Crystal  Symmetry  Method  Remark  Result  experimental value
cubic perovskite cesium lead tribromide  -  r2SCAN+rVV10  -  energy above hull (E$_{hull}$) 36 meV/atom; atomization energy per atom 3.12 eV atom⁻¹; D$_{calc}$ 4.73 g/cm³; SOC-corrected formation energy -1.400 eV atom⁻¹  CsPbBr3 (orthorhombic, Pnma): density = 4.86 g/cm³
nitratine (nitrate of soda)  -  r2SCAN  -  energy above hull (E$_{hull}$) 0.0 meV/atom; atomization energy per atom 3.88 eV atom⁻¹; D$_{calc}$ 2.32 g/cm³  cohesive energy = 1795.4 kJ/mol (enthalpy of atomisation at 298 K), density = 2.29 g/cm³ (soda niter, from specific gravity)
KBe$_2$MoF$_8$  R$\bar{3}$  r2SCAN+U  -  energy above hull (E$_{hull}$) 10 meV/atom; D$_{calc}$ 3.26 g/cm³  -
MgFeSiO4  Pnma  r2SCAN+U  -  energy above hull (E$_{hull}$) 2 meV/atom; D$_{calc}$ 3.83 g/cm³  -
cesium neptunyl(VI) tetrachloride (Cs$_2$NpO$_2$Cl$_4$)  C2/m  r2SCAN+rVV10  -  energy above hull (E$_{hull}$) 0.0 meV/atom; atomization energy per atom 4.42 eV atom⁻¹; D$_{calc}$ 4.45 g/cm³; SOC-corrected formation energy -2.500 eV atom⁻¹  formation enthalpy = -2056.1 kJ/mol (298.15 K)
CaGdCuTeSe$_2$  Cmcm  r2SCAN+rVV10  -  energy above hull (E$_{hull}$) 47 meV/atom; atomization energy per atom 4.67 eV atom⁻¹; D$_{calc}$ 5.91 g/cm³; SOC-corrected formation energy -1.579 eV atom⁻¹  -
CsK$_2$Sn$_2$Cl$_7$  Imm2  r2SCAN+rVV10  -  energy above hull (E$_{hull}$) 50 meV/atom; atomization energy per atom 3.31 eV atom⁻¹; D$_{calc}$ 2.95 g/cm³; SOC-corrected formation energy -1.742 eV atom⁻¹  -
C$_{20}$H$_{16}$N$_4$O$_4$  P$\bar{1}$  r2SCAN+rVV10  -  energy above hull (E$_{hull}$) 234 meV/atom; atomization energy per atom 5.21 eV atom⁻¹; D$_{calc}$ 1.60 g/cm³  -
SrCoF$_4$  P2$_1$  r2SCAN+U  -  energy above hull (E$_{hull}$) 28 meV/atom; D$_{calc}$ 4.46 g/cm³  -
BaZnSe2  Pnma  r2SCAN+rVV10  -  energy above hull (E$_{hull}$) 67 meV/atom; atomization energy per atom 3.89 eV atom⁻¹; D$_{calc}$ 5.17 g/cm³  -
CrSiS$_3$  R$\bar{3}$  r2SCAN+rVV10  -  energy above hull (E$_{hull}$) 25 meV/atom; atomization energy per atom 4.40 eV atom⁻¹; D$_{calc}$ 3.10 g/cm³  -
Na$_3$Sm$_2$BiS$_6$  C2/m  r2SCAN  4f levels left out  energy above hull (E$_{hull}$) 0.0 meV/atom; D$_{calc}$ 4.49 g/cm³; SOC-corrected formation energy -1.674 eV atom⁻¹  -
KFe(CO)$_3$(CN)$_3$  R$\bar{3}$  r2SCAN+rVV10  -  energy above hull (E$_{hull}$) 385 meV/atom; atomization energy per atom 5.71 eV atom⁻¹; D$_{calc}$ 1.78 g/cm³  -
Cs$_2$TiCu$_2$Po$_4$  C222  r2SCAN+rVV10  -  energy above hull (E$_{hull}$) 0.0 meV/atom; atomization energy per atom 3.35 eV atom⁻¹; D$_{calc}$ 6.92 g/cm³; SOC-corrected formation energy -0.542 eV atom⁻¹  -
C$_{17}$H$_{13}$AgClN$_3$S  P$\bar{1}$  r2SCAN+rVV10  -  energy above hull (E$_{hull}$) 247 meV/atom; atomization energy per atom 5.09 eV atom⁻¹; D$_{calc}$ 1.92 g/cm³  -
CsZnAlAs2  Cmme  r2SCAN+rVV10  -  energy above hull (E$_{hull}$) 70 meV/atom; atomization energy per atom 3.04 eV atom⁻¹; D$_{calc}$ 4.43 g/cm³  -
RaLa$_2$MnS$_5$  I4/mcm  r2SCAN+rVV10  -  energy above hull (E$_{hull}$) 0.0 meV/atom; atomization energy per atom 5.45 eV atom⁻¹; D$_{calc}$ 5.35 g/cm³; SOC-corrected formation energy -2.228 eV atom⁻¹  -
HfI$_2$Br$_2$  P2/c  r2SCAN+rVV10  -  energy above hull (E$_{hull}$) 8 meV/atom; atomization energy per atom 3.80 eV atom⁻¹; D$_{calc}$ 5.39 g/cm³; SOC-corrected formation energy -1.279 eV atom⁻¹  -
CuPuBr$_5$  C2/c  r2SCAN+U+rVV10  -  energy above hull (E$_{hull}$) 73 meV/atom; D$_{calc}$ 5.10 g/cm³; SOC-corrected formation energy -1.233 eV atom⁻¹  -
Cs2RuF6  I4/mmm  r2SCAN  -  energy above hull (E$_{hull}$) 0.0 meV/atom; atomization energy per atom 4.05 eV atom⁻¹; D$_{calc}$ 4.33 g/cm³  -
Mg$_{14}$FeVO$_{16}$  Pmmm  r2SCAN+U  -  energy above hull (E$_{hull}$) 31 meV/atom; D$_{calc}$ 3.87 g/cm³  -
Ra$_4$Cu$_2$Sc$_2$O$_9$  Fmmm  r2SCAN  -  energy above hull (E$_{hull}$) 0.0 meV/atom; atomization energy per atom 5.39 eV atom⁻¹; D$_{calc}$ 7.41 g/cm³; SOC-corrected formation energy -2.612 eV atom⁻¹  -
Cs$_2$Ni$_2$PaS$_4$  C2/m  r2SCAN  -  energy above hull (E$_{hull}$) 22 meV/atom; atomization energy per atom 4.51 eV atom⁻¹; D$_{calc}$ 5.73 g/cm³; SOC-corrected formation energy -1.307 eV atom⁻¹  -
Ag$_3$Cl$_4$F  Cc  r2SCAN+rVV10  -  energy above hull (E$_{hull}$) 43 meV/atom; atomization energy per atom 2.67 eV atom⁻¹; D$_{calc}$ 4.63 g/cm³  -